tetragonal CuAlSe₂(110)/tetragonal AlInP₂(112) [zincblende (110)] interface, coincidence cell 2 | r2SCAN+rVV10 with dielectric-dependent hybrid r2SCAN band edges (remark: not checked against measurements) | valence offset (film less substrate) 0.04 eV | conduction offset (film less substrate) 0.22 eV
CaMnTi(PO₄)₃ [Cc, No. 9] | r2SCAN+U | effective density of valence states at 300 K 6.9e+19 per cm³ | distance to the next valence band of its spin 0.35 eV | distance to the valence top of the other spin 0.92 eV
LuPdGe [Imm2] | r2SCAN | shear modulus 50.2 GPa | Young's modulus 132 GPa | Poisson ratio 0.32 | density 10.6 g/cm³ | hydrostatic bulk modulus 118 GPa | universal anisotropy index 0.28
CuZn2GaS4 [I-42m], Cu vacancy, in the growth that favours it most | r2SCAN with HSE06 band edges | formation energy with Fermi level in mid gap -0.21 eV
MnRuNiAl [F4̄3m, No. 216], Fe_Ru, 1 of 8 replaced | r2SCAN | density of states within about 0.4 eV of the Fermi level 0.528 states/eV per atom | spin polarisation near the Fermi level 72.27 % | net spin moment of the cell 32.47 μB | largest spin moment on one atom 3.438 μB
UAsS [I4/mmm], (100) surface, 7.6 Å film | PBEsol | net magnetic moment 0.61 μB per atom
BaBiO₂I(110) [Cmcm, No. 63], Ba-terminated, with I beneath | r2SCAN | tensile surface stress averaged over directions 0.0 N/m
Zn2Sn2SbAs3 [C2] | HSE06 + spin-orbit coupling | undoped carriers of each sign (300 K) 1.2e+14 per cm³ | undoped carriers of each sign (600 K) 4.1e+16 per cm³ | undoped carriers of each sign (900 K) 4.6e+17 per cm³